With CHGNet 0.3.0 (machine-learned potential), we obtain for V2RuFe (P4/mmm) a unit cell volume of 51.05 Å³ and a number of formula units Z of 1.
With PET-OMAD-S (machine-learned potential), we obtain for rhombohedral ZnBe₃S₂Se₂ (R3m) a unit cell volume (hexagonal axes, Z = 3) of 403.5 Å³.
Calculations on cubic ScLiSe₂ (Fd3̄m) with r2SCAN+rVV10 yield a unit cell volume (Z = 16) of 1297 Å³ and a volume per atom of 20.27 Å³.
Calculations on tetragonal IrRhCaSi₂ (I4̄m2) with r2SCAN yield a unit cell volume (Z = 2) of 166.3 Å³.
Calculations on monoclinic AlIn₂PSb₂ (C2/m) with PET-MAD-S 1.6 (machine-learned potential) yield a unit cell volume (Z = 4) of 622.0 Å³.
Calculations on tetragonal CaTeBrF (P4/nmm) with r2SCAN+rVV10 yield a unit cell volume (8 atoms) of 192.3 Å³.
With SevenNet-l3i5 (machine-learned potential), we obtain for tetragonal Al₂ZnPtSr (I4mm) a unit cell volume (Z = 2) of 209.2 Å³ and a volume per atom of 20.92 Å³.
With r2SCAN, we obtain for BaHfV2O8 (P-3m1) a unit cell volume (12 atoms) of 198.5 Å³ and a volume per atom of 16.54 Å³.